We ran MS1 on Ag8Al3 (C2/m, No. 12) and found that its conventional cell volume is 358.6 Å³ and its number of atoms in the cell is 22.
We ran r2SCAN meta-GGA on Mg2Al (P63/mmc, No. 194) and found that its conventional cell volume (6 atoms) is 122.6 Å³.
We ran rev-vdW-DF2 on InB3N3P (Amm2, No. 38) and found that its volume of the conventional unit cell (16 atoms) is 313.4 Å³.
We ran r²SCAN+rVV10 on SrB2Se6 (Cmc21, No. 36) and found that its conventional cell volume (Z = 4) is 883.1 Å³.
We ran DFT (PBE) on Mn3Sn (P63/mmc, No. 194) and found that its cell volume V (8 atoms) is 114.8 Å³.
We ran revPBE on hexagonal Pr2O3 and found that its cell volume V is 82.95 Å³, its number of atoms in the cell is 5 and its volume per atom is 16.59 Å³.
We ran LAK on Mg2IrAl3 (R-3m, No. 166) and found that its cell volume V (hexagonal axes) is 298.9 Å³ and its number of formula units Z is 3.
We ran r²SCAN+U on SrMn(CO3)2 (P21/m, No. 11) and found that its unit cell volume (20 atoms) is 229.8 Å³.
When Fe3O4 (F-43m, No. 216) is calculated with DFT (PBEsol), the unit cell volume is 576.2 Å³ and the number of atoms in the cell is 56.
When CuAlC4N4 (P-43m, No. 215) is calculated with r2SCAN meta-GGA, the unit cell volume is 196.7 Å³, the number of atoms in the cell is 10 and the volume per atom is 19.67 Å³.
When LaMnPtGe2 (I-4m2, No. 119) is calculated with r2SCAN meta-GGA, the volume of the unit cell (10 atoms) is 194.9 Å³ and the volume per atom is 19.49 Å³.
We ran PET-MAD-S 1.6 (machine-learned potential) on LuAgPF (R3m, No. 160) and found that its volume of the unit cell (hexagonal axes) is 198.2 Å³, its number of atoms in the cell is 12 and its volume per atom is 16.51 Å³.